First-principles data

Crystal; Space group; Theory; Result
rubidium tetrafluoromanganate(II); Fmmm; PBEsol+U; largest local spin magnetic moment μ_spin 4.421 μ_B
NaTlUBr6; P-31c; r2SCAN+U; "electron density-of-states effective mass 14 m0; CB effective density of states at 300 K 1.3e+21 per cm³; energy separation to the next conduction band of the same spin 0.00 eV; absolute energy difference between the majority- and minority-spin conduction band edges 1.01 eV; hole eff. mass 2.1 m0; m*_DOS,h 1.3 m0"
Dion–Jacobson CsBa₂Nb₃O₁₀; -; hybrid DFT (HSE06); "optical dielectric constant 4.14; RI 2.03; birefringence δ 0.126; sub-bandgap reflectance 0.116; electronic part of the polarisability (α_el) 30.5 Å³ per formula unit"
RhInGe; P-62m; DFT (r2SCAN); "average Bader volume of Rh 18.7 Å^3; average Bader volume of In 16.7 Å^3; average Bader volume of Ge 16.3 Å^3"